Calculated properties

r2SCAN meta-GGA run on Co21In2B6 (Fm-3m) finished: conventional cell volume (Z = 4) = 1170 Å³
GGA-PBEsol run on Hf2NbMo3 (R-3m) finished: conventional cell volume (hexagonal axes) = 323.0 Å³, number of formula units Z = 3